Calculated properties

Crystal & Symmetry & Functional & ω$_p$,mid/ω$_p$,max (principal values) & Solar absorption efficiency of a flat surface [%] & T$_{vis}$ (daylight, 200 nm thick film) [%] & Localized surface plasmon resonance quality factor −ε$_1$/ε$_2$ at 555 nm & Optical reflectance for 555 nm light [%] & Polarization-dependent reflectance difference (555 nm) [points] \\
\hline
orthorhombic indium tin antimonide (InSnSb) & Imm2, #44 & DFT (r2SCAN) & 0.96 & 22 & 0.00 & 0.99 & 77 & 4 \\